1. Tl2Ag2HfTe4 (C2/m): r2SCAN shifted to the HSE06 gap with spin–orbit coupling calculated absorption edge offset above Eg 0.05 eV, E_onset (direct absorption, α = 10/μm) 1.63 eV, coefficient of direct absorption for 589 nm light 35 per μm, maximum theoretical PV efficiency for a 0.5-micrometer-thick absorber (direct absorption only) 15.9 %
2. Co2MnV3(PO4)6 (P1): r2SCAN+U shifted to the HSE06 gap calculated absorption edge offset above Eg 0.01 eV, E_onset (direct absorption, α = 10/μm) 1.66 eV, coefficient of direct absorption for 589 nm light 5.2 per μm, maximum theoretical PV efficiency for a 0.5-micrometer-thick absorber (direct absorption only) 24.3 %
3. Tl4CeTe4 (C2/m): r2SCAN+rVV10 shifted to the HSE06 gap calculated absorption edge offset above Eg 0.48 eV, E_onset (direct absorption, α = 10/μm) 1.82 eV, coefficient of direct absorption for 589 nm light 22 per μm, maximum theoretical PV efficiency for a 0.5-micrometer-thick absorber (direct absorption only) 18.0 %
4. Ca3BiP (P21/m): r2SCAN+rVV10 shifted to the HSE06 gap calculated absorption edge offset above Eg 0.46 eV, E_onset (direct absorption, α = 10/μm) 1.97 eV, coefficient of direct absorption for 589 nm light 15 per μm, maximum theoretical PV efficiency for a 0.5-micrometer-thick absorber (direct absorption only) 19.2 %
5. CsLuFeS3 (Cmcm): r2SCAN+rVV10 shifted to the HSE06 gap calculated absorption edge offset above Eg 0.00 eV, E_onset (direct absorption, α = 10/μm) 2.07 eV, maximum theoretical PV efficiency for a 0.5-micrometer-thick absorber (direct absorption only) 21.9 %
6. NiPdPt2O6 (Cmmm): r2SCAN+U shifted to the HSE06 gap calculated absorption edge offset above Eg 0.29 eV, E_onset (direct absorption, α = 10/μm) 2.82 eV, coefficient of direct absorption for 589 nm light 0.00 per μm, maximum theoretical PV efficiency for a 0.5-micrometer-thick absorber (direct absorption only) 12.8 %
7. BaDyCo4O7 (Cmc21): r2SCAN+U shifted to the HSE06 gap (remark: 4f levels left out) calculated absorption edge offset above Eg 0.04 eV, E_onset (direct absorption, α = 10/μm) 2.48 eV, coefficient of direct absorption for 589 nm light 0.00 per μm, maximum theoretical PV efficiency for a 0.5-micrometer-thick absorber (direct absorption only) 17.4 %
8. Bi2AlS4Cl (C2/m): r2SCAN shifted to the HSE06 gap with spin–orbit coupling calculated absorption edge offset above Eg 0.18 eV, E_onset (direct absorption, α = 10/μm) 2.63 eV, coefficient of direct absorption for 589 nm light 0.00 per μm, maximum theoretical PV efficiency for a 0.5-micrometer-thick absorber (direct absorption only) 15.1 %